- GeSi7N16 (R-3, #148): r²SCAN unit cell volume (hexagonal axes) 535.7 Å³, number of formula units Z 3
- Li2Pt3Ti (Cmmm, #65): r2SCAN+SOC volume of the conventional unit cell (12 atoms) 165.1 Å³, volume per atom 13.76 Å³
- In4BN2As3 (Cm, #8): GGA-PBEsol unit cell volume 396.3 Å³, number of atoms in the cell 20, volume per atom 19.82 Å³
- Al3N2P (P3m1, #156): GGA-PBE volume of the unit cell 81.05 Å³, number of formula units Z 1
- Zn2SiO4 (I-42d, #122): SevenNet-0 (machine-learned potential) unit cell volume (Z = 4) 331.2 Å³
- La2SiP (Cmcm, #63): LDA volume of the unit cell (Z = 4) 411.8 Å³, volume per atom 25.74 Å³
- NiCuCoTi (F-43m, #216): r²SCAN (remark: doubtful: a missing or small moment may come from starting with too little spin, or none) unit cell volume (16 atoms) 189.3 Å³, volume per atom 11.83 Å³
- Cu5S4 (I-42m, #121): r²SCAN unit cell volume (18 atoms) 294.3 Å³
- SnCo2Sc3 (P-4m2, #115): r²SCAN unit cell volume (Z = 1) 115.4 Å³
- Pb7Cl2F12 (P-6, #174): r²SCAN unit-cell volume (21 atoms) 361.6 Å³
- Al5Pt2Co2Rh (P4/mmm, #123): TM unit cell volume (Z = 1) 128.5 Å³
- Co3Si (Cmcm, #63): SOGGA11 unit cell volume 178.9 Å³, number of atoms in the cell 16, volume per atom 11.18 Å³